DFT results

According to optB88-vdW, WFeCoSi in No. 216 has a volume of the conventional unit cell (16 atoms) of 196.0 Å³ and a volume per atom of 12.25 Å³.
At the r2SCAN level, CsCl-type TlI in Pm-3m shows a volume of the conventional unit cell (Z = 1) of 76.48 Å³.
At the r2SCAN level, Fe3Ni2 in No. 166 shows a cell volume V (hexagonal axes) of 171.6 Å³, a number of formula units Z of 3 and a volume per atom of 11.44 Å³.
According to r2SCAN, WC-type TaC has a volume of the unit cell (Z = 1) of 23.09 Å³ and a volume per atom of 11.54 Å³.
At the rVV10 level, HfSn3S8 in P-3m1 shows a unit cell volume of 282.2 Å³ and a number of atoms in the cell of 12.
According to r2SCAN+rVV10, RuRh4Co5 in No. 123 has a unit cell volume (Z = 1) of 128.6 Å³ and a volume per atom of 12.86 Å³.
At the PBEsol level, Li2GeO3 in Cmc21 shows a unit cell volume (24 atoms) of 254.3 Å³.
At the OFR2 level, MgMnPt4Au2N2 in No. 139 (remark: not the ground state) shows a volume of the unit cell of 279.6 Å³ and a number of formula units Z of 2.